Computed values

TlHg6Se4Br5 [I4/m] / r2SCAN+rVV10 / bulk over shear modulus: 3.23 / longitudinal sound speed: 2.18 km/s / transverse sound speed: 1.02 km/s / mean sound speed: 1.15 km/s / Debye temperature: 111 K / minimum lattice thermal conductivity: 0.25 W/(m K)
cubic Ni2AuSn [Fm-3m] / GAM / density of states within about 0.2 eV of the Fermi level: 0.569 states/eV per atom / mean Fermi velocity: 6.208 10⁵ m/s / shear modulus (Hill average): 49.96 GPa / Young's modulus (Hill average): 132.9 GPa / elastic constant C11: 151.5 GPa / elastic constant C12: 119.9 GPa
trigonal Ca3Se2Te [P-3m1] / PET-OMat-S+D3(BJ) (machine-learned potential) / lowest optical phonon at the zone centre (negative if imaginary): 84.51 cm⁻¹
(201)-oriented monoclinic BaPd2Se4 surface [P21/m], outermost layer Se (out of BaPdSe), subsurface 3 Se, BaPd (out of BaPdSe) and 2 Pd, from the bulk band edges / r2SCAN+rVV10 / surface ionization energy: 5.1 eV
orthorhombic SrPd5In7 [Imm2] / DFT (r2SCAN) / interband ε2 (3 eV): 10 / interband ε2 (5 eV): 6.1
monoclinic Ba3Au2In4 [C2/m] / DFT (r2SCAN) / volume: 31 Å³/atom
tetragonal Ta9Si7 [I-42m] / the learned potential PET-MAD, at its own relaxed structure and not DFT's / volume in a learned potential, at its own relaxed structure: 15.40 Å³ per atom / formation energy in a learned potential, at its own relaxed structures: -0.525 eV per atom / energy above rivals in a learned potential, at its own relaxed structures: 96 meV per atom
NbP2S6 [P1], at 300 K / r2SCAN+rVV10 / median speed (heat carriers along the best direction): 2.3 km/s / median lifetime (heat carriers along the best direction): 15 ps